crystal; theory; remark; result
amorphous La61Al39 oxynitride with 49% N; r²SCAN+rVV10; a learned potential made the glass; "average Born effective charge of Al 2.49 e; average Born effective charge of La 3.94 e; average Born effective charge of N -3.05 e; average Born effective charge of O -2.58 e"
amorphous Se₆₆Si₃₄; r²SCAN+rVV10; a learned potential made the glass; "average Born effective charge of Se -1.09 e; average Born effective charge of Si 2.12 e"
amorphous Hf67Al22Ti11 oxide; r²SCAN+rVV10; a learned potential made the glass; "average Born effective charge of Al 3.08 e; average Born effective charge of Hf 4.96 e; average Born effective charge of O -2.38 e; average Born effective charge of Ti 4.57 e"
amorphous Ti₀.₆₂Nb₀.₂₄Lu₀.₁₄O₂.₀₅; r²SCAN+rVV10; a learned potential made the glass; "average Born effective charge of Lu 4.08 e; average Born effective charge of Nb 6.22 e; average Born effective charge of O -2.55 e; average Born effective charge of Ti 5.10 e"
amorphous Sb13Te37S27Se23; r²SCAN+rVV10; a learned potential made the glass; "average Born effective charge of S -1.77 e; average Born effective charge of Sb 3.30 e; average Born effective charge of Se -1.07 e; average Born effective charge of Te 0.80 e"
amorphous Si₀.₆₉Y₀.₃₁OxNy (N/(N+O) = 0.2); r²SCAN+rVV10; a learned potential made the glass; "average Born effective charge of N -2.26 e; average Born effective charge of O -1.94 e; average Born effective charge of Si 3.23 e; average Born effective charge of Y 3.68 e"
amorphous H₃₅N₂₅O₁₀Si₃₀ (mass density 2.206 g cm⁻³); r²SCAN+rVV10; a learned potential made the glass; "average Born effective charge of H -0.27 e; average Born effective charge of N -2.20 e; average Born effective charge of O -1.91 e; average Born effective charge of Si 2.78 e"
amorphous Si₀.₉₃Zr₀.₀₇OxNy (N/(N+O) = 0.76); r²SCAN+rVV10; a learned potential made the glass; "average Born effective charge of N -2.42 e; average Born effective charge of O -2.03 e; average Born effective charge of Si 3.30 e; average Born effective charge of Zr 4.49 e"